When orthorhombic BaPd3Ge in Imma is calculated with r²SCAN, the real permittivity ε′ at 633 nm is 2.0 and the imaginary part of the dielectric function at 633 nm is 17.

We ran r2SCAN+U on trigonal FeRhSbO6 in P-31c and found that its Fe-site μ_spin magnitude (incl. SOC) is 4.05 μ_B, its Rh-site μ_spin magnitude (incl. SOC) is 0.44 μ_B and its net spin magnetisation including spin-orbit coupling is 0.98 μB per formula unit.

When trigonal Co3Al2Si in P-3m1 is calculated with r²SCAN, the density is 6.53 g cm⁻³, the formation energy ΔEcp relative to the most competing phases is 4 meV per atom, the cohesive energy is 4.86 eV/atom and the density of states at the Fermi energy is 0.32 per eV per atom.

We ran r²SCAN on trigonal FrTaTeO6 in P312 and found that its ΔE(VB1–VB2) is 0.35 eV.

We ran r2SCAN+rVV10 on trigonal CsNpSeS in P-3m1 and found that its centre of gravity of the occupied Se 4p states with respect to the top of the valence band is -3.16 eV, its S 3p orbital occupancy per atom is 4.8 and its centre of gravity of the occupied S 3p states with respect to the top of the valence band is -3.42 eV.

We ran r2SCAN+rVV10 on rhombohedral NaLa2USe6 in R3 and found that its cell volume per atom is 30.4 Å^3/atom.

We ran r²SCAN on CsLiSO3·2H2O in Cm and found that its strongest infrared line wavenumber is 3303 1/cm, its intensity of the strongest IR band is 2171 km/mol, its infrared intensity sum is 9757 km/mol and its frequency of the highest polar LO mode is 3465 1/cm.

When orthorhombic HgP2 in Pna21 (at a temperature of 600 K) is calculated with r²SCAN, the phonon frequency at 50% of cumulative κ_lat (grain size 100 nm) is 32 1/cm and the phonon frequency at 90% of cumulative κ_lat (grain size 100 nm) is 163 1/cm.

When BiInBr4 in C2/c is calculated with r2SCAN+rVV10, the principal component of the electric field gradient at the bismuth site is 8.24 ×10²¹ V/m², the EFG asymmetry parameter η at the Bi site is 0.27, the magnitude of the Bi quadrupole coupling constant is 84.1 MHz, the Bi NQR frequency ν_NQR (highest line) is 13.9 MHz, the principal component of the electric field gradient at the indium site is 3.26 ×10²¹ V/m² and the EFG asymmetry parameter η at the In site is 0.63.

When a (100) slab of tetragonal ScVP in P4/nmm (ScVP-terminated, with ScVP beneath) is calculated with r²SCAN, the work function φ is 3.79 eV.

We ran r²SCAN on tetragonal NbRu3Ga2 in P4/mmm and found that its Fermi-level DOS projected onto Nb 4d orbitals (per eV per Nb atom) is 0.23, its Fermi-level DOS projected onto Ru 4d orbitals (per eV per Ru atom) is 0.43, its Fermi-level DOS projected onto Ga 4s orbitals (per eV per Ga atom) is 0.007 and its Fermi-level DOS projected onto Ga 4p orbitals (per eV per Ga atom) is 0.099.

When positive charge carriers (holes) in monoclinic Y(SeO4)F in C2/m is calculated with r2SCAN + spin-orbit coupling (remark: The holes are so heavy that they may hop rather than move in bands, which the calculation assumes), the Seebeck coefficient at 600 K and a carrier concentration of 1e+18 cm⁻³ is 829 μV/K, the Seebeck coefficient at 600 K and a carrier concentration of 1e+19 cm⁻³ is 631 μV/K, the Seebeck coefficient at 600 K and a carrier concentration of 1e+20 cm⁻³ is 432 μV/K and the Seebeck coefficient at 600 K and a carrier concentration of 1e+21 cm⁻³ is 232 μV/K.

We ran r2SCAN+rVV10 with HSE06 band edges on a hexagonal zinc(0001) contact to cubic carbon(111) (remark: this method failed a lab check: a barrier's change between two metals on one substrate) and found that its n-type barrier height is 4.22 eV and its p-type barrier height is 1.09 eV. As measured, Zn on C (diamond) has a Schottky barrier for holes of 0.92 eV ((001) face, hydrogen-terminated surface, I-V).

We ran r2SCAN+rVV10 on monoclinic Cd2MnI5Cl in Cm (+1.5% uniaxial deformation along [100]) and found that its a-axis lattice constant is 7.242 Å, its unit-cell edge length b is 12.42 Å, its lattice parameter c is 6.795 Å, its density is 5.162 g cm⁻³, its average nearest-neighbor distance is 2.793 Å and its shortest Cd–X distance (X in the first shell) is 2.759 Å.

When a zinc vacancy in wurtzite zinc monoxide in P63mc is calculated with PBE0, the donor level (1+/0) above Ev is 0.71 eV, the acceptor level (0/1-) above Ev is 1.11 eV and the double acceptor level (1-/2-) above Ev is 1.47 eV.

When orthorhombic HfTaW2Si2 in Fmm2 is calculated with r²SCAN, the heat of formation is -0.38 eV/atom.

We ran GGA-PBEsol on a (110) slab of tetragonal Zr4NO in I41md (film thickness 5.4 Å) and found that its near-Fermi-level density of states (DOS, window half-width ≈ 0.2 eV) is 1.343 states/eV per atom.

We ran HSE on monoclinic CuCdGaS3 in Cm (P1 site ordering, fraction of unlike pairs = 57%) and found that its density is 4.501 g cm⁻³, its average nearest-neighbor distance is 2.324 Å, its a-axis lattice constant is 6.792 Å, its unit-cell edge length b is 11.67 Å, its lattice parameter c is 6.809 Å and its interaxial angle β in the conventional cell is 110.8 degrees.

When tetragonal Sc3FeZn2 in P4/mmm is calculated with r²SCAN, the nearest-neighbour bond length d(Sc–Fe) is 2.79 Å and the nearest-neighbour bond length d(Sc–Zn) is 2.89 Å.

We ran r2SCAN+rVV10 on monoclinic Ba12Pt5Ag in C2/m and found that its C44 is 3.6 GPa, its C55 is 3.8 GPa, its C66 is 10.3 GPa, its C15 is 1.8 GPa, its C25 is -1.8 GPa and its C35 is 0.0 GPa.

When Ca4TaNbN6 in C2 is calculated with r²SCAN, the cell volume per atom is 15.3 Å^3/atom.

We ran r²SCAN on tetragonal La5In3O in I4/mcm and found that its density is 6.31 g cm⁻³, its formation energy ΔEcp relative to the most competing phases is 12 meV per atom, its cohesive energy is 4.47 eV/atom and its density of states at the Fermi energy is 0.50 per eV per atom.

We ran r2SCAN + spin-orbit coupling on B2 RhGa in Pm-3m (remark: The undoped crystal's own electrons and holes change the coefficient by 10 μV/K or more up to 10²¹ per cm³ at 300 K, up to 10²¹ at 600 K and up to 10²¹ at 900 K, and the second set's often at heavier doping and lower temperature too. Those values, of which some even have their sign reversed, hang on the overlap, and on giving electrons and holes the same relaxation time. HSE06 gives these bands no gap) and found that its σ/τ at zero doping and T = 300 K is 560 ×10¹⁸ per Ω m s, its σ/τ at zero doping and T = 600 K is 560 ×10¹⁸ per Ω m s and its σ/τ at zero doping and T = 900 K is 560 ×10¹⁸ per Ω m s.

When trigonal BiInTeO6 in P-31c is calculated with r²SCAN, the Fröhlich coupling constant α for electrons is 2.04, the polaron binding energy for electrons is 111 meV, the conduction-band polaron mass is 0.74 m0, the αh is 2.39, the E_bind of the hole polaron is 131 meV and the polaronic hole mass is 1.1 m0.

We ran r²SCAN on monoclinic CsLiOsH6 in Cm and found that its Cs 5p orbital occupancy per atom is 6.0, its centre of gravity of the occupied Cs 5p states with respect to the top of the valence band is -9.00 eV, its Os 5d orbital occupancy per atom is 7.2, its centre of gravity of the occupied Os 5d states with respect to the top of the valence band is -2.30 eV, its H 1s orbital occupancy per atom is 1.2 and its centre of gravity of the occupied H 1s states with respect to the top of the valence band is -3.94 eV.

When monoclinic BaCu2F8 in C2 is calculated with r²SCAN, the specific heat at constant volume at 298 K is 0.549 kJ/(kg K).

We ran r2SCAN+rVV10 on rhombohedral YZnAsO in R-3m and found that its heat of formation is -2.05 eV/atom.

When orthorhombic Co2AlO4 in Imma is calculated with r²SCAN, the calculated band-gap energy is 1.15 eV.

We ran GGA-PBEsol on the (111) surface of TiCoPd2 in P4/mmm and found that its work function φ is 4.95 eV.

When LiAg2PO4 in I-4 is calculated with r2SCAN shifted to the HSE06 gap, the long-wavelength refractive index is 1.83, the ε∞ is 3.33, the index of refraction at 589 nm is 1.86, the birefringence in the long-wavelength limit is 0.012, the birefringence value (Δn) at λ = 589 nm is 0.017 and the Abbe coefficient is 35.

When F on O's site next to N on O's site in α-Al2O3 in R-3c is calculated with PBE0, the E_bind (positive = bound) for F_O^1+ + N_O^2+ → (F_O-N_O)^3+ is -0.60 eV, the E_bind (positive = bound) for F_O^1+ + N_O^1+ → (F_O-N_O)^2+ is -0.15 eV, the E_bind (positive = bound) for F_O^1+ + N_O^0 → (F_O-N_O)^1+ is 0.15 eV, the E_bind (positive = bound) for F_O^1+ + N_O^1- → (F_O-N_O)^0 is 0.73 eV and the E_bind (positive = bound) for F_O^1- + N_O^1- → (F_O-N_O)^2- is -0.06 eV.

When cubic cadmium telluride (110) with a tetragonal Pd4Se(100) overlayer is calculated with r2SCAN+rVV10 (remark: this method failed a lab check: work of separation), the separation work is 1.79 J/m2.